Calculated properties

We ran r²SCAN+U on MnZrO3 (R-3) and found that its cell volume (hexagonal axes, Z = 6) is 369.9 Å³.
When TiGeO4 (Cmmm) is calculated with PBE, the unit cell volume (12 atoms) is 124.3 Å³.
When Rh14IrPt (Amm2) is calculated with r²SCAN, the volume of the unit cell (32 atoms) is 443.8 Å³.
We ran r²SCAN+D3(BJ) on La2WN4 (Fddd) and found that its unit cell volume (56 atoms) is 944.8 Å³.